crystal	symmetry	theory	result
orthorhombic lanthanum scandium oxide	Pnma	DFT-r2SCAN	ε$_{∞}$ 4.63; frequency of the lowest-lying optic mode at the zone centre 92 cm⁻¹; frequency of the highest optical mode at the Γ point (LO–TO splitting included) 669 cm⁻¹; average frequency ω$_{avg}$ of the polar lattice vibrations 178 cm⁻¹
KZnP	P6$_{3}$/mmc	DFT-HSE06	ε$_{∞}$ 6.40; refractive index 2.53; optical anisotropy Δn 0.723; reflectance R (hν < E$_{g}$) 0.188; electronic polarizability 11.1 Å³ per formula unit
Cs3TbF6	#225	DFT-HSE06	ε$_{∞}$ 2.07; refractive index 1.44; optical anisotropy Δn 0.000; reflectance R (hν < E$_{g}$) 0.032; electronic polarizability 15.5 Å³ per formula unit
MgCN$_{2}$ (magnesium carbodiimide)	I$\bar{4}$2d	DFT-r2SCAN	ε$_{∞}$ 2.78
Ba2Ta2O7	Cmcm	DFT-r2SCAN	ε$_{∞}$ 4.32; frequency of the lowest-lying optic mode at the zone centre 20 cm⁻¹; frequency of the highest optical mode at the Γ point (LO–TO splitting included) 869 cm⁻¹; average frequency ω$_{avg}$ of the polar lattice vibrations 24 cm⁻¹
Sr$_{2}$VS$_{4}$	P2$_{1}$/m	DFT-HSE06	ε$_{∞}$ 5.30; refractive index 2.30; optical anisotropy Δn 0.162; reflectance R (hν < E$_{g}$) 0.156; electronic polarizability 24.3 Å³ per formula unit
SrZrSi$_{2}$O$_{7}$	P2$_{1}$/c	DFT-HSE06	ε$_{∞}$ 2.96; refractive index 1.72; optical anisotropy Δn 0.010; reflectance R (hν < E$_{g}$) 0.070; electronic polarizability 13.9 Å³ per formula unit
InZrF$_{5}$	P2$_{1}$/c	DFT-r2SCAN	ε$_{∞}$ 3.22; refractive index 1.80; optical anisotropy Δn 0.057; reflectance R (hν < E$_{g}$) 0.081; electronic polarizability 10.8 Å³ per formula unit; ω$_{LO}$,max 585 cm⁻¹